Calculated properties

Compound  Space group  Functional  Remark  Result
intermetallic Ca3MgZn8  #160  DFT-r2SCAN  metallic, and in good metals electrons carry most of the heat  K/G 1.86; P-wave velocity V_P 4.45 km s⁻¹; transverse wave speed c_T 2.49 km s⁻¹; average sound velocity 2.77 km s⁻¹; θ_D 311 K; κ_ph,min 0.74 W/m-K
Bi2SeS2  R-3m  r²SCAN+SOC  The undoped crystal's own electrons and holes change the coefficient by 10 μV/K or more up to 10¹⁹ per cm³ at 600 K and up to 10²⁰ at 900 K, and the second set's often at heavier doping and lower temperature too. Those values, of which some even have their sign reversed, hang on the gap, and on giving electrons and holes the same relaxation time. r2SCAN usually makes a gap too narrow. HSE06 gives these bands a gap of 0.62 eV  thermoelectric power of the undoped crystal at 300 K -370 μV/K; thermoelectric power of the undoped crystal at 600 K -172 μV/K; thermoelectric power of the undoped crystal at 900 K -104 μV/K